With HSE, we obtain for hexagonal NaClF2 in P6_3/mmc a theoretical minimum direct band gap of 4.418 eV.

With r²SCAN+rVV10, we obtain for orthorhombic lanthanum sesquiselenide (La2Se3) in Pnma a La a-axis RMS displacement at 298 K of 0.084 Å, a r.m.s. amplitude of vibration of lanthanum parallel to the b axis at 298 K of 0.080 Å, a u_rms of La along c at 298 K of 0.094 Å, a Se a-axis RMS displacement at 298 K of 0.089 Å, a r.m.s. amplitude of vibration of selenium parallel to the b axis at 298 K of 0.093 Å and a u_rms of Se along c at 298 K of 0.094 Å.

Calculations on trigonal Ti2VHfS8 in P3m1 with r²SCAN yield a magnetic moment per atom of 0.08 Bohr magnetons per atom.

Calculations on orthorhombic RhTiSi in Pnma with r²SCAN yield a reflectivity for light of wavelength 450 nm of 52 %, a reflectivity for light of wavelength 550 nm of 54 %, a reflectivity for light of wavelength 633 nm of 56 % and a reflectivity for light of wavelength 650 nm of 56 %.

Calculations on tetragonal Ga3Ni4Ca2Ge in P-4m2 with r²SCAN yield a density ρ of 6.06 g/cm³.

With r²SCAN, we obtain for tetragonal Ga2Pd9Mg in P4/mmm a reflectivity for light of wavelength 450 nm of 62 %, a reflectivity for light of wavelength 550 nm of 64 %, a reflectivity for light of wavelength 633 nm of 60 % and a reflectivity for light of wavelength 650 nm of 59 %.

Calculations on PbCdSe2 in R3m with HISS+SOC yield a theoretical minimum direct band gap of 1.596 eV and a hole conductivity effective mass (directional harmonic mean) of 0.558 m_e.

With r²SCAN + spin-orbit coupling, we obtain for orthorhombic NbRhSr4O8 in Cmmm an intrinsic conductivity per unit relaxation time (σ/τ) at T = 900 K of 0.00042 ×10¹⁸ per Ω m s.

With r²SCAN, we obtain for trigonal AlIn5N4P2 in P3m1 (-1% [11-20] uniaxial strain) a volume per atom of 17.6 Å3/atom.

With r²SCAN, we obtain for rhombohedral BaYB2O6 in R-3 an imaginary part of the interband dielectric function at 3 eV of 0.00 and an imaginary part of the interband dielectric function at 5 eV of 0.10.

With r²SCAN+U, we obtain for orthorhombic Cu3SiO4 in Cccm an incompressibility of 106 GPa.

Calculations on triclinic ZnPt6Ni8 in P-1 with r²SCAN yield a maximum ρλ over the transport axes of 12.7 ×10⁻¹⁶ Ω m² and a transport spin polarisation of 57 %.

Calculations on CoNi3Cu4 in Cmm2 with r²SCAN+rVV10 yield a density of states N(E) averaged over approximately E_F ± 0.4 eV of 0.848 states/eV per atom, a spin polarisation of the electronic states near the Fermi level of -56.79 % and a highest spin moment of any atom of 1.955 μ_B.

With r²SCAN+rVV10 shifted to the HSE06 gap, we obtain for triclinic C13H22O5 in P-1 a long-wavelength refractive index of 1.59, an ε_∞ of 2.52, an index of refraction at 589 nm of 1.60, a birefringence in the long-wavelength limit of 0.041, a birefringence at 589 nm of 0.043 and an Abbe number of 72.

Calculations on orthorhombic LaLiGe2 in Pnma with HSE06 + spin-orbit coupling yield an intrinsic conductivity per unit relaxation time (σ/τ) at T = 300 K of 89 ×10¹⁸ per Ω m s, an intrinsic conductivity per unit relaxation time (σ/τ) at T = 600 K of 90 ×10¹⁸ per Ω m s and an intrinsic conductivity per unit relaxation time (σ/τ) at T = 900 K of 92 ×10¹⁸ per Ω m s.

Calculations on the (130) surface of CaRh5P3 in Cmcm with r²SCAN yield a γ_surf of 1.42 J/m^2.